compound  space group  system  theory  result
LiSbF6  R-3  (0001) surface, ending in half a plane of Li over 3 F, from the bulk band edges  HSE06  CBM depth below vacuum 3.33 eV
V2CrS4  No. 12  point defect Va_Cr×, chromium chemical potential at its upper limit  r²SCAN  energy of formation 2.23 eV